Simulation summary

According to r²SCAN, Y3Rh2Ir in P4/mmm has a volume-normalized absorption cross section of a small nanosphere in water (400–700 nm) of 24 μm²/μm³ and a volume-normalized absorption cross section of a small nanosphere in water (700–1350 nm) of 5.2 μm²/μm³.
At the r²SCAN level, BaSrCa2Rh in P4/mmm shows a volume-normalized absorption cross section of a small nanosphere in water (400–700 nm) of 32 μm²/μm³ and a volume-normalized absorption cross section of a small nanosphere in water (700–1350 nm) of 9.1 μm²/μm³.
At the r²SCAN level, Sc4Ni2CuAg in R-3m shows a volume-normalized absorption cross section of a small nanosphere in water (400–700 nm) of 22 μm²/μm³ and a volume-normalized absorption cross section of a small nanosphere in water (700–1350 nm) of 11 μm²/μm³.
At the r²SCAN level, Sc3Ni3Zn8 in Immm, no. 71 shows a volume-normalized absorption cross section of a small nanosphere in water (400–700 nm) of 21 μm²/μm³ and a volume-normalized absorption cross section of a small nanosphere in water (700–1350 nm) of 4.1 μm²/μm³.
According to r²SCAN, La4AuZn3 in P4/mmm, no. 123 has a volume-normalized absorption cross section of a small nanosphere in water (400–700 nm) of 22 μm²/μm³ and a volume-normalized absorption cross section of a small nanosphere in water (700–1350 nm) of 5.2 μm²/μm³.
At the r²SCAN level, La2Au3Sb in Fmmm, no. 69 shows a volume-normalized absorption cross section of a small nanosphere in water (400–700 nm) of 16 μm²/μm³ and a volume-normalized absorption cross section of a small nanosphere in water (700–1350 nm) of 5.6 μm²/μm³.
According to r²SCAN, CoNi6Pd in P4/mmm, no. 123 has a volume-normalized absorption cross section of a small nanosphere in water (400–700 nm) of 14 μm²/μm³ and a volume-normalized absorption cross section of a small nanosphere in water (700–1350 nm) of 3.2 μm²/μm³.
According to r²SCAN, MgCuGa in Pnma, no. 62 has a volume-normalized absorption cross section of a small nanosphere in water (400–700 nm) of 12 μm²/μm³ and a volume-normalized absorption cross section of a small nanosphere in water (700–1350 nm) of 3.1 μm²/μm³.
According to r²SCAN, La4Cu2O in I4/mmm, no. 139 has a volume-normalized absorption cross section of a small nanosphere in water (400–700 nm) of 23 μm²/μm³ and a volume-normalized absorption cross section of a small nanosphere in water (700–1350 nm) of 6.4 μm²/μm³.
At the r²SCAN level, AuSn2P in R-3m, no. 166 shows a volume-normalized absorption cross section of a small nanosphere in water (400–700 nm) of 9.2 μm²/μm³ and a volume-normalized absorption cross section of a small nanosphere in water (700–1350 nm) of 2.2 μm²/μm³.
At the r²SCAN level, Y2WCoSi2C in Cm, no. 8 shows a volume-normalized absorption cross section of a small nanosphere in water (400–700 nm) of 13 μm²/μm³ and a volume-normalized absorption cross section of a small nanosphere in water (700–1350 nm) of 5.2 μm²/μm³.
At the r²SCAN level, La2Re3B7 in Pcca, no. 54 shows a volume-normalized absorption cross section of a small nanosphere in water (400–700 nm) of 12 μm²/μm³ and a volume-normalized absorption cross section of a small nanosphere in water (700–1350 nm) of 4.0 μm²/μm³.